Crystal & Space group & Case & Theory & Remark & Result \\
\hline
YPb2 & Cmcm & -0.75% (100) biaxial strain & LDA & - & density of states within about 0.2 eV of the Fermi level 0.511 states/eV per atom \\
LaZrAs2 & R-3m & - & GGA-PBEsol & - & density of states within about 0.2 eV of the Fermi level 0.443 states/eV per atom; mean Fermi velocity 5.485 10⁵ m/s; shear modulus (Hill average) 54.54 GPa; Young's modulus (Hill average) 137.9 GPa; elastic constant C11 161.8 GPa; elastic constant C12 48.83 GPa \\
NiSi2 & Fm-3m & [110]–[001] shear strain: +6.75% & HISS & - & density of states within about 0.2 eV of the Fermi level 0.229 states/eV per atom; mean Fermi velocity 7.404 10⁵ m/s; energy relative to the unstrained cell 15.95 meV/atom; shear stress 6.788 GPa \\
Nb3W & Pm-3n & +3.38% shear strain between [001] and [110] & optB86b-vdW & - & density of states within about 0.2 eV of the Fermi level 1.207 states/eV per atom; energy relative to the unstrained cell -0.181 meV/atom; shear stress 0.108 GPa \\
Sr2Zn4Ga3Sn & P-4m2 & - & optPBE-vdW & - & density of states within about 0.2 eV of the Fermi level 0.359 states/eV per atom \\
Cs2RbAgF6 & Fm-3m & - & r²SCAN & doubtful: the average over energy may be far from the value at the Fermi level itself, and can even change the other way & density of states within about 0.2 eV of the Fermi level 1.001 states/eV per atom \\
Mg4RhAu & P4/mmm & - & r2SCAN+SOC & - & density of states within about 0.2 eV of the Fermi level 0.248 states/eV per atom \\
ScPt5Sb & P4/mmm & P = 1.5 GPa & SCAN+rVV10 & - & density of states within about 0.2 eV of the Fermi level 0.183 states/eV per atom \\
HfNb2CN2(110) surface & I4mm & 6.7 Å thick & v2-sregTM & - & density of states within about 0.2 eV of the Fermi level 0.368 states/eV per atom \\
ZnCdO2 & P4/mmm & uniaxial strain ∥ [001]: +3.6% & r²SCAN & - & density of states within about 0.2 eV of the Fermi level 0.044 states/eV per atom; energy relative to the unstrained cell 6.010 meV/atom; uniaxial stress, positive in tension 4.467 GPa \\
SrRu2Ga2 & I4/mmm & - & LDA & - & density of states within about 0.2 eV of the Fermi level 0.974 states/eV per atom \\
Nb2IrSi2(100) surface & P4/mbm & 12.2 Å thick & optB88-vdW & - & density of states within about 0.2 eV of the Fermi level 0.677 states/eV per atom \\
YPdGa2 & R-3m & - & rSCAN & - & density of states within about 0.2 eV of the Fermi level 0.419 states/eV per atom; mean Fermi velocity 5.912 10⁵ m/s \\
PdAu2Zn2 & R-3m & -1% (0001) biaxial strain & r²SCAN & - & density of states within about 0.2 eV of the Fermi level 0.208 states/eV per atom; energy relative to the unstrained cell 2.297 meV/atom; mean in-plane stress, positive in tension -2.403 GPa \\
Zr3CoBi & P2_1/m & - & r2SCAN+rVV10 & - & density of states within about 0.2 eV of the Fermi level 0.778 states/eV per atom \\
gray tin (Sn) & - & [001]–[110] shear strain: +1.5% & WC & - & density of states within about 0.2 eV of the Fermi level 0.073 states/eV per atom \\
Ti2VAlN2 & Imm2 & - & LDA & doubtful: the average over energy may be far from the value at the Fermi level itself, and can even change the other way & density of states within about 0.2 eV of the Fermi level 0.638 states/eV per atom \\
Nb6MoRh & Cmmm & - & r2SCAN+SOC & - & density of states within about 0.2 eV of the Fermi level 0.583 states/eV per atom \\
V8Rh & I4/mmm & uniaxial strain ∥ [001]: +2.4% & r²SCAN & - & density of states within about 0.2 eV of the Fermi level 1.072 states/eV per atom; energy relative to the unstrained cell 4.306 meV/atom; uniaxial stress, positive in tension 5.049 GPa \\
SnW2Se4Te2 & P3m1 & - & HSE & - & density of states within about 0.2 eV of the Fermi level 0.179 states/eV per atom \\
TiAg4 & I4/m & - & vdW-DF-cx & doubtful: the average over energy may be far from the value at the Fermi level itself, and can even change the other way & density of states within about 0.2 eV of the Fermi level 0.702 states/eV per atom \\
AgCuSn & P-6m2 & - & r2SCAN+D3(BJ) & - & density of states within about 0.2 eV of the Fermi level 0.261 states/eV per atom; mean Fermi velocity 10.13 10⁵ m/s \\
Pd4Ni2Ge2Si(010) surface & Amm2 & 5.4 Å thick & r²SCAN & - & density of states within about 0.2 eV of the Fermi level 0.429 states/eV per atom \\
Pt2Ni5Ga2 & C2/m & (110) surface, 6.8 Å film & GGA-PBEsol & - & density of states within about 0.2 eV of the Fermi level 1.449 states/eV per atom \\
Ti2NbZn & I4/mmm & - & r²SCAN & - & density of states within about 0.2 eV of the Fermi level 0.999 states/eV per atom; mean Fermi velocity 2.846 10⁵ m/s; Drude plasma energy (mean over directions) 4.085 eV; Drude plasma energy (in the basal plane) 4.044 eV; Drude plasma energy (along c) 4.166 eV; resistivity times mean free path, ρλ (mean over directions) 9.943 10⁻¹⁶ Ω m² \\
MgYSc4(101) surface & P4/mmm & 9.6 Å thick & GGA-PBEsol & - & density of states within about 0.2 eV of the Fermi level 1.804 states/eV per atom \\
1T-NbTe2 & - & -1.5% strain along the [1-100] axis, no transverse cell relaxation & HSE06+D3(BJ) & - & density of states within about 0.2 eV of the Fermi level 0.495 states/eV per atom; mean Fermi velocity 5.954 10⁵ m/s; energy relative to the unstrained cell 2.095 meV/atom; uniaxial stress, positive in tension -2.062 GPa \\
D019 WIr3 & P6_3/mmc & - & GGA-PBEsol & doubtful & density of states within about 0.2 eV of the Fermi level 0.507 states/eV per atom \\
AgRhPdZn & F-43m & - & rSCAN & - & density of states within about 0.2 eV of the Fermi level 0.832 states/eV per atom; mean Fermi velocity 2.768 10⁵ m/s \\
Ti2MoAlN2 & Imm2 & P = 8 GPa & r2SCAN+SOC & - & density of states within about 0.2 eV of the Fermi level 0.623 states/eV per atom \\
PuBr3 & - & sheet & GGA-PBEsol & doubtful & density of states within about 0.2 eV of the Fermi level 2.160 states/eV per atom; spin polarisation near the Fermi level 100 % \\
Sc2RuCu & Fm-3m & - & r2SCAN+SOC & - & density of states within about 0.2 eV of the Fermi level 0.532 states/eV per atom; mean Fermi velocity 5.645 10⁵ m/s \\